Computed values

orthorhombic Ra₄TeSe₃ in Pmmm was studied in r²SCAN+rVV10, where its m_e* (DOS) equals 0.90 m_0, its N_c at 300 K equals 2.1e+19 cm⁻³, its CB1–CB2 separation equals 0.00 eV, its hole effective mass equals 0.82 m_0, its m*_DOS,h equals 2.8 m_0 and its effective density of states in the valence band at 300 K equals 1.2e+20 cm⁻³.